Computed values

## tetragonal Ti2AlCu (space group P4/mmm, tetragonal)
GGA-PBEsol results
remark: doubtful: the cell is unstable against strain in DFT
elastic tensor component C11: 163.1 GPa
elastic tensor component C12: 100.1 GPa
elastic tensor component C13: 114.7 GPa
elastic tensor component C33: 179.6 GPa
elastic tensor component C44: 101.0 GPa

## tetragonal ordered PbZr0.5Ti0.5O3 (space group P4mm, tetragonal)
r²SCAN results
electron band mass: 0.98 m0

## LaAuGa2 (space group Cmcm)
r²SCAN results
V/N: 22.1 Å^3/atom

## a-Ge30Sb9Se51Si10
HSE results
remark: a learned potential made the glass
calculated electronic band gap ignoring tail states: 1.903 eV

## monoclinic CsIBr (space group Cm, monoclinic)
GGA-PBEsol results
remark: doubtful
electron band mass: 0.48 m0

## orthorhombic K2CuVSe4 (space group Fddd, orthorhombic), (100) facet, 5.5 Å thick film
r2SCAN+rVV10 results
remark: doubtful: it includes the strain energy of another functional's geometry
surface energy σ: 0.82 J m⁻²

## cubic ScPtAs (space group F-43m, cubic)
r²SCAN results
percentage of solar radiation absorbed by an opaque slab: 57 %
visible light transmittance of a 10 nm film: 25 %
mean imaginary dielectric constant ε₂ due to interband transitions at wavelengths of 800 to 2500 nm: 7.2

## CuAlSe2(103) [I-42d]/CuInSe2(103) [I-42d] heterojunction
r2SCAN+rVV10 with HSE06 band edges results
remark: not checked against measurements
band offset VBM(film) − VBM(substrate): -0.29 eV
band offset CBM(film) − CBM(substrate): 1.28 eV